First-principles data

Q: What does r2SCAN+rVV10 give for monoclinic SrSn2Cl6·5H2O (space group C2/c)?
A: The K_0 is 21 GPa.

Q: What does r2SCAN+SOC give for monoclinic Fe3NiP4 (space group Pm)?
A: The net spin magnetization is 0.20 T.

Task: estimate the BLYP+D3(BJ) result for orthorhombic C6H2Br2N2O (space group P2_12_12_1) (at 3 GPa) (remark: doubtful).
Answer: hole effective mass (harmonic mean over directions) 5.334 m_0

Task: estimate the r2SCAN+U result for triclinic CuNi2O6Sb (space group P1).
Answer: mean atoms-in-molecules (AIM) basin volume for Cu 9.1 Å^3, mean atoms-in-molecules (AIM) basin volume for Ni 8.3 Å^3, mean atoms-in-molecules (AIM) basin volume for Sb 9.3 Å^3 and mean atoms-in-molecules (AIM) basin volume for O 11.4 Å^3